Computed values

* tetragonal AlB₂N₃ (space group No. 115), ε_biax = +1% in the (001) plane: r2SCAN+D3(BJ) mean atomic volume 7 A^3/atom
* triclinic C₂₀H₁₃BrO₅ (space group No. 2): r2SCAN+rVV10 energy above the convex hull 295 meV per atom, cohesive energy 5.30 eV per atom, crystal density 1.80 g/cm^3
* trigonal AgYSrF₆ (space group No. 163): r2SCAN shifted to the HSE06 gap real part of the refractive index at 589 nm with the electric field perpendicular to c 1.48, c-axis refractive index at 589 nm 1.46
* rhombohedral In₄MgAgSe₈ (space group No. 160): r2SCAN+rVV10 bulk modulus 62 GPa
* Ba5SrTe6 (space group C2/m): r2SCAN+rVV10 (remark: without LO-TO splitting) highest-frequency Γ mode without LO–TO splitting 122 cm^-1
* hexagonal Co₂Re₃Ta₃B (space group No. 189): r2SCAN meta-GGA bulk modulus 273 GPa
* (0001)-oriented hexagonal IrRhMg₄Ge₂ surface (space group No. 187), Mg termination above RhGe: r2SCAN meta-GGA workfunction 2.7 eV
* NbSeCl (space group R3m): r2SCAN+rVV10 principal component of the electric field gradient at the chlorine site 0.102 ×10²¹ V/m², (Vxx − Vyy)/Vzz at the Cl site 0.00, Cl quadrupolar coupling magnitude 0.201 MHz, highest zero-field quadrupole resonance frequency of the Cl nuclei 0.100 MHz
* triclinic C₂₈H₃₄CuN₄O₆ (space group No. 2): r2SCAN+rVV10 single-crystal elastic constant C44 5.1 GPa, single-crystal elastic constant C55 5.6 GPa, single-crystal elastic constant C66 8.1 GPa, single-crystal elastic constant C14 1.5 GPa, single-crystal elastic constant C15 -0.3 GPa, single-crystal elastic constant C16 5.1 GPa
* cubic Cu₇Ge (space group No. 225): r2SCAN meta-GGA copper phonon band centre 159 cm^-1, germanium phonon band centre 156 cm^-1
* Mg6Ga5N (space group R-3c), neutral Ga vacancy (10-fold site), 24-atom cell, from the pure elements: r2SCAN meta-GGA defect formation energy 0.6 eV
* La2GaSi2 (space group C2/m): r2SCAN meta-GGA L* 75, a* (CIELAB colour) 2, b* (CIELAB color) 1, CIELAB chroma 2
* Mn3O4F2 (space group P21/c): r2SCAN+U shortest Mn–O distance 1.87 Å, shortest Mn–F distance 2.00 Å
* triclinic ZnCaSi₃O₈ (space group No. 2): r2SCAN meta-GGA strongest IR peak position 923 cm^-1, IR intensity of the most intense mode 1225 km/mol, combined IR intensity of all vibrational modes 9121 km/mol, max. polar LO freq. 1216 cm^-1
* trigonal MnGeTeO₆ (space group No. 163), T = 300 K: r2SCAN+U median mean free path Λ of thermal energy carriers 42 nm, median heat-carrier speed 3.4 km/s, median phonon scattering time for heat-carrying modes 12 ps
* rhombohedral Ga₂HgCaCl₈ (space group No. 148): r2SCAN+rVV10 principal component of the electric field gradient at the calcium site -0.061 ×10²¹ V/m², (Vxx − Vyy)/Vzz at the Ca site 0.00, Ca quadrupolar coupling magnitude 0.060 MHz, highest zero-field quadrupole resonance frequency of the Ca nuclei 0.013 MHz, principal component of the electric field gradient at the gallium site -6.38 ×10²¹ V/m², (Vxx − Vyy)/Vzz at the Ga site 0.00
* (303̄2)-oriented hexagonal Rh₂Si surface (space group No. 189): r2SCAN meta-GGA surface energy γ 2.0 J m⁻²
* monoclinic Ga₂Sr₃Ge₄ (space group No. 12): r2SCAN meta-GGA intraband plasma frequency 3.16 eV, vF,rms 4.81 ×10⁵ m/s, ρλ 25.4 ×10⁻¹⁶ Ω m², ωp,min 2.48 eV, ħω_p (max) 3.47 eV, resistivity–mean free path product along the best axis 22.0 ×10⁻¹⁶ Ω m²
* trigonal Ga₂K₂As₂O₇ (space group No. 164): r2SCAN meta-GGA ⟨V_Bader⟩(K) 19.3 Å^3, ⟨V_Bader⟩(Ga) 9.3 Å^3, ⟨V_Bader⟩(As) 22.1 Å^3, ⟨V_Bader⟩(O) 17.0 Å^3
* orthorhombic HfMgB₄ (space group No. 71): r2SCAN meta-GGA computed VBM–CBM gap 0.0 eV
* huntite-type YSc₃B₄O₁₂: HSE06 hybrid DFT electronic dielectric constant 3.25, refractive index 1.80, birefringence Δn 0.078, R (below Eg) 0.082, αel 22.1 Å³ per formula unit
* rhombohedral PuOCl (space group No. 166): HSE06 hybrid DFT computed direct gap Eg^dir 3.04 eV
* KNaO (space group P4/nmm), at 300 K: r2SCAN meta-GGA κL,a 2.5 W/m-K, phonon thermal conductivity along b 2.5 W/m-K, c-axis lattice thermal conductivity 1.6 W/m-K
* cubic SnCu₄Ag (space group No. 216): rMS-RPBEl density of states within about 0.2 eV of the Fermi energy 0.388 states/eV per atom